First-principles data

Formula	Symmetry	Functional	Remark	Result
Mg8PdIn2	Immm	DFT (r2SCAN)	-	Drude plasma frequency 5.45 eV; Fermi-surface rms average of vF 8.41 ×10⁵ m/s; ρλ 14.8 ×10⁻¹⁶ Ω m²; minimum plasma frequency 5.21 eV; ħω_p (max) 5.71 eV; ρ × λ (best axis) 13.6 ×10⁻¹⁶ Ω m²
hcp osmium	-	DFT (r2SCAN)	-	absorption length at 30.4 nm (TDDFT) 22.1 nm; absorption length at 58.4 nm (TDDFT) 3.4 nm; TDDFT reflectance at 30.4 nm 1.68 %; TDDFT reflectance at 58.4 nm 43.9 %
Co6Fe5Ge	Immm	DFT (r2SCAN)	metallic, and in good metals electrons carry most of the heat	B/G 1.73; P-wave velocity VP 6.41 km s⁻¹; transverse speed of sound 3.66 km s⁻¹; average elastic wave velocity vm 4.07 km s⁻¹; characteristic Debye temperature Θ 536 K; minimum lattice contribution to the thermal conductivity 1.5 W/(m·K)
Al2CrW	P4mm	DFT (r2SCAN)	-	interband contribution to ε2 at 3 eV 33; interband contribution to ε2 at 5 eV 13